Simulation summary

intermetallic MnRu2Sn (space group R-3m) / N12 / unit cell volume (hexagonal axes): 174.9 Å³ / number of atoms in the cell: 12
LaSeBr (space group Pnma) / MACE-MPA-0 (machine-learned potential) / conventional cell volume: 334.3 Å³ / number of formula units Z: 4
Y3PtGa3Si2 (space group P-62m) / SOGGA / unit cell volume (9 atoms): 166.9 Å³
ScCuGa2 (space group R-3m) / PBEsol / unit cell volume (hexagonal axes, 12 atoms): 197.1 Å³